With r2SCAN, we obtain for monoclinic Pd(SeO$_{3}$)$_{2}$ (#14) an ε(0) of 9.

Calculations on tetragonal WRhPt$_{6}$ (#139) with r2SCAN yield a free-carrier plasma frequency of 4.11 eV, a Fermi velocity v$_{F}$ (rms) of 2.95 ×10⁵ m/s, a λ × ρ$_{0}$ of 10.3 ×10⁻¹⁶ Ω m², a lowest plasma frequency ω$_{p}$ of 3.51 eV, a maximum plasma frequency of 4.38 eV and a resistivity–mean free path product along the best axis of 9.20 ×10⁻¹⁶ Ω m².

Calculations on cubic BaCaInGa (#216) with r2SCAN yield a wavelength of the reflectance dip of 570 nm and a reflectance at the dip of 59 %.

Calculations on hexagonal Mn$_{3}$Ge with PET-OMat-S (machine-learned potential) yield a softest optical mode frequency at q = 0 (negative if unstable) of 109.0 cm⁻¹.

With HSE06, we obtain for monoclinic PtSi$_{2}$O$_{4}$ (#14) a theoretical E$_{g}$ of 2.0 eV.

Calculations on orthorhombic Tb$_{2}$NpN$_{4}$ (#55) with r2SCAN (remark: 4f levels left out) yield an energy above hull (E$_{hull}$) of 0.0 meV/atom, a density of 10.27 g/cm^3 and a total mag. moment w/o 4f contribution of 0.00 μB per formula unit.

Calculations on trigonal Zr$_{2}$S$_{3}$Te (#156) (cell parameters taken from Sn$_{2}$S$_{3}$Te) with rVV10 yield a theoretical E$_{g}$ of 0.0 eV.

With r²SCAN+U, we obtain for cubic YCu$_{4}$Co$_{3}$O$_{12}$ (#204) a band gap pressure coefficient of 3.9 meV/GPa, a theoretical dE_g/d ln V of -0.82 eV, a theoretical direct band gap deformation potential ∂E$_{g}$,dir/∂ln V of -0.69 eV, a logarithmic derivative of the magnetic moment with respect to volume of 0.33 and a B of 210 GPa.

With G0W0 from r²SCAN, we obtain for rhombohedral Ge$_{2}$AsSe (#166) (start: r²SCAN) a hot-electron lifetime at 2 eV (G0W0) of 16.7 fs, an electron inelastic mean free path λ at 2 eV in the G0W0 approximation of 19.2 nm, a hot-hole lifetime at 2 eV (G0W0) of 9.4 fs, an inelastic mean free path (IMFP) of 2 eV holes from G₀W₀ of 9.2 nm and an electron inelastic mean free path λ at 5 eV in the G0W0 approximation of 3.1 nm.

Calculations on tetragonal Rb$_{3}$TcO$_{4}$ (#121) with WC (remark: doubtful) yield a directionally averaged hole effective mass (harmonic mean) of 6.155 mₑ.

Calculations on orthorhombic CsRbCdSiSe$_{4}$ (#23) with r²SCAN+rVV10 yield a lattice thermal conductivity along the a axis at 300 K from the Boltzmann transport equation with r2SCAN of 0.57 W m-1 K-1, a lattice contribution to the thermal conductivity along b at 300 K (Boltzmann transport, r2SCAN meta-GGA) of 0.52 W m-1 K-1, a κ$_{L}$ along c at 300 K (r2SCAN-BTE) of 1.37 W m-1 K-1, a phonon mean-free-path at a normalised accumulated thermal conductivity of 0.5 at 300 K (Peierls–Boltzmann equation, r²SCAN) of 4.7 nm, a directionally averaged lattice thermal conductivity κ$_{l}$ at 300 K for a monoisotopic composition (Peierls–Boltzmann equation, r2SCAN) of 0.85 W m-1 K-1 and a four-phonon contribution to the total scattering rate of heat-carrying phonons at 300 K (BTE, r2SCAN) of 20.8 %.

Calculations on Y8IrPd2 (C2/m) with r2SCAN yield a mean Bader charge on yttrium atoms of 1.17 e, a mean Bader charge on iridium atoms of -3.61 e and a mean Bader charge on palladium atoms of -2.89 e.

Calculations on tetragonal YMo$_{2}$Ge$_{2}$C (#123) with r2SCAN yield a ΔE$_{f}$ of -0.4 eV/atom.

With r²SCAN with HSE06 band edges, we obtain for a N-for-O substitution in hexagonal BaGeSi$_{3}$O$_{9}$ (#188) (Wyckoff position 6k (0.41, 0.26, 0.25), at the defect's most favourable chemical potential limit) a formation energy for E$_{F}$ in the middle of the band gap of 2.55 eV.

With r²SCAN+rVV10 shifted to the HSE06 gap, we obtain for monoclinic TlCoZrSe$_{3}$ (#11) a long-wavelength limit of the optical refractive index n$_{∞}$ of 3.24, an electronic contribution to the dielectric constant of 10.5, a refractive index at 589 nm of 3.74, a zero-frequency electronic birefringence Δn(0) of 0.434, a birefringence at a wavelength of 589 nm of 0.634 and a photon energy hν at the 1 per micron onset of direct absorption of 1.17 eV.

Calculations on orthorhombic CeSb$_{2}$ (#64) with r²SCAN+rVV10 (remark: the magnetic order is undecided) yield a maximum magnetic moment on an individual atom of 0.88 μ_B, a volume magnetization μ$_{0M}$ of 0.11 T, a magnitude of the spin polarization at the Fermi level of 66 % and an energetic preference for ferromagnetism over the lowest-lying alternative ordering of 3 meV per magnetic atom.

With r2SCAN, we obtain for orthorhombic InAsSe (#62) a density of 5.26 g/cm^3, a formation energy with respect to competing phases of 43 meV/atom and a cohesive energy of 3.02 eV/atom.

With r²SCAN + SOC, we obtain for Ag8Te3Se (P1) (remark: The undoped crystal's own electrons and holes change the coefficient by 10 μV/K or more up to 10¹⁹ per cm³ at 600 K and up to 10²⁰ at 900 K, and the second set's often at heavier doping and lower temperature too. Those values, of which some even have their sign reversed, hang on the gap, and on giving electrons and holes the same relaxation time. r2SCAN usually makes a gap too narrow. HSE06 gives these bands a gap of 0.56 eV) an intrinsic thermopower along the third most conductive direction at 300 K of -18 uV/K, an intrinsic thermopower along the third most conductive direction at 600 K of -21 uV/K and an intrinsic thermopower along the third most conductive direction at 900 K of -26 uV/K.

With r2SCAN, we obtain for rhombohedral Sc$_{4}$PdPt$_{2}$ (#166) a net magnetic moment μ of 0.0 Bohr magnetons per atom.

With r2SCAN, we obtain for a defect pair of an O self-interstitial and a Zr-for-La substitution in hexagonal La$_{2}$O$_{3}$ (#164) a trap level E$_{t}$ − E$_{v}$ (+2/+1) of -0.03 eV and a trap level E$_{t}$ − E$_{v}$ (+1/−1) of 1.14 eV.

With r2SCAN, we obtain for monoclinic WO$_{2}$ (#4) (temperature: 300) a κ$_{L}$ along c at 300 K (r2SCAN-BTE) of 28.40 W m-1 K-1.

With r2SCAN, we obtain for monoclinic Sr$_{4}$O$_{2}$I$_{3}$Br (#8) a maximum zone-centre phonon frequency ω$_{max}$ of the modelled cell of 456.3 cm⁻¹ and an energy of mixing ΔE$_{mix}$ (reference states: Sr$_{2}$OI$_{2}$ and Sr$_{2}$OBr$_{2}$, both in space group Ibam) of 7.384 meV/atom.

With r²SCAN-L, we obtain for orthorhombic YSn (#63) (remark: doubtful: it includes the strain energy of another functional's geometry) a ΔE$_{f}$ of -0.8 eV/atom.

With r2SCAN, we obtain for triclinic CePa$_{9}$O$_{20}$ (#2) an electronic density of states at the Fermi level N(E$_{F}$) of 0.16 per eV per atom.